Computed values

GGA-PBEsol predicts that rhombohedral Co<sub>4</sub>Se<sub>3</sub>S<sub>5</sub> (No. 146) has a cell volume (hexagonal axes) of 503.1 Å³ and a number of formula units Z of 3. r²SCAN gives W2GaC (P63/mmc) a volume of the conventional unit cell (8 atoms) of 106.0 Å³ and a volume per atom of 13.24 Å³. r²SCAN predicts that Sc3S4 (Cmmm) has a unit cell volume (Z = 2) of 279.2 Å³. r²SCAN predicts that trigonal Sn<sub>2</sub>Zn<sub>5</sub>Pt<sub>3</sub> (No. 164) has a unit cell volume (10 atoms) of 171.8 Å³ and a volume per atom of 17.18 Å³. vdW-DF3-opt2 gives Ti4MoPt (P4/mmm) a cell volume V of 94.61 Å³ and a number of formula units Z of 1. GGA-PBE gives wurtzite CdSe (P63mc) a volume of the unit cell of 120.1 Å³ and a number of formula units Z of 2. r²SCAN gives monoclinic Au<sub>2</sub>Pd<sub>8</sub>Te (No. 12) a conventional cell volume (22 atoms) of 350.2 Å³. GGA-PBE gives cubic Pd<sub>2</sub>YLi (No. 225) a cell volume of 295.4 Å³ and a number of formula units Z of 4. r²SCAN+SOC gives orthorhombic AlVTa (No. 74) a volume of the unit cell (Z = 4) of 184.3 Å³. r²SCAN predicts that monoclinic MgCa<sub>3</sub>Si<sub>2</sub>O<sub>8</sub> (No. 15) has a volume of the unit cell (56 atoms) of 656.3 Å³ and a volume per atom of 11.72 Å³. r²SCAN predicts that L11 CuPt has a volume of the conventional unit cell (hexagonal axes) of 81.66 Å³, a number of formula units Z of 3 and a volume per atom of 13.61 Å³. r²SCAN+rVV10 gives KMgBO3 (P213) a cell volume (24 atoms) of 311.8 Å³. r²SCAN predicts that hexagonal Os<sub>2</sub>B<sub>3</sub> (No. 194) has a volume of the unit cell of 96.10 Å³ and a number of formula units Z of 2. MS1 gives cubic CuV<sub>2</sub>Ti (No. 216) a unit-cell volume (16 atoms) of 217.2 Å³. r²SCAN+rVV10 predicts that orthorhombic V<sub>3</sub>Nb<sub>3</sub>S<sub>8</sub> (No. 25) has a cell volume of 234.1 Å³, a number of atoms in the cell of 14 and a volume per atom of 16.72 Å³. MACE-MPA-0 (machine-learned potential) gives monoclinic WNa<sub>3</sub>N<sub>3</sub> (No. 9) a unit-cell volume (Z = 8) of 889.9 Å³. TPSS predicts that rock-salt TiC has a unit cell volume (Z = 4) of 81.33 Å³. HSEsol predicts that orthorhombic ZnCdP<sub>4</sub> (No. 33) has a conventional cell volume (24 atoms) of 508.8 Å³. vdW-DF3-opt1 predicts that CdHfF6 (Fm-3m) has a unit-cell volume (Z = 4) of 600.0 Å³. r²SCAN gives Ti8Mo2Ir (C2/m) a unit-cell volume of 355.1 Å³, a number of formula units Z of 2 and a volume per atom of 16.14 Å³. GGA-PBEsol predicts that tetragonal Zn<sub>3</sub>BeSe<sub>4</sub> (No. 121) has a cell volume (16 atoms) of 333.3 Å³. r²SCAN+rVV10 predicts that monoclinic InBa<sub>3</sub>KAs<sub>2</sub>Te<sub>2</sub> (No. 10) has a unit cell volume (Z = 2) of 670.3 Å³. MACE-MPA-0+D3(BJ) (machine-learned potential) predicts that monoclinic Cu<sub>2</sub>BiYTe<sub>4</sub> (No. 10) has a unit cell volume (8 atoms) of 217.8 Å³. r²SCAN gives orthorhombic BeNiMg<sub>2</sub>Si<sub>2</sub> (No. 31) a unit cell volume (Z = 2) of 171.2 Å³.